DFT results

The (110) surface of Cs2RbAsF6 [Fm-3m] (10.0 Å film) was studied in optB88-vdW (remark: doubtful: it includes the strain energy of another functional's geometry), where its surface energy σ equals 0.4 J m⁻².